Simulation summary

Q: What does MACE-MPA-0 (machine-learned potential) give for beta-ZrSi (space group Cmcm)?
A: The unit-cell volume is 140.6 Å³, the number of formula units Z is 4 and the volume per atom is 17.58 Å³.

Q: What does HSE06 give for cubic Mg2YAg (space group F-43m)?
A: The unit-cell volume (Z = 4) is 360.4 Å³.

Task: estimate the PBEsol result for hexagonal La2Ni2I (space group P-6m2).
Answer: unit-cell volume (5 atoms) 124.3 Å³

Task: estimate the PBEsol result for Li2BAsO4 (space group Pc).
Answer: unit-cell volume 232.8 Å³, number of formula units Z 2 and volume per atom 14.55 Å³

Q: What does r2SCAN give for orthorhombic BaSrZn5 (space group Pnma)?
A: The unit-cell volume is 647.4 Å³, the number of atoms in the cell is 28 and the volume per atom is 23.12 Å³.

Task: estimate the optB88-vdW result for NaCl-type TiB.
Answer: unit-cell volume (8 atoms) 93.29 Å³ and volume per atom 11.66 Å³

Task: estimate the GAM result for Ir8AgPtCu2 (space group Imm2).
Answer: unit-cell volume 347.7 Å³ and number of formula units Z 2

Task: estimate the r2SCAN result for cubic Cs2PbCuBr6 (space group Fm-3m).
Answer: unit-cell volume 1345 Å³ and number of atoms in the cell 40

Task: estimate the r2SCAN+rVV10 result for Ag2Ga2SeS3 (space group C2).
Answer: unit-cell volume 351.4 Å³ and number of formula units Z 2

Task: estimate the r2SCAN result for AgVCl6 (space group R-3).
Answer: unit-cell volume (hexagonal axes, Z = 3) 546.5 Å³ and volume per atom 22.77 Å³

Q: What does SevenNet-0 (machine-learned potential) give for monoclinic Al8C3Ge3 (space group C2/m) (remark: doubtful: it relaxed to a cell whose proportions differ from the given one's by over 8%)?
A: The unit-cell volume is 447.2 Å³ and the number of formula units Z is 2.

Task: estimate the r2SCAN result for K2SnTe3O12 (space group R-3m).
Answer: unit-cell volume (hexagonal axes, 54 atoms) 791.1 Å³ and volume per atom 14.65 Å³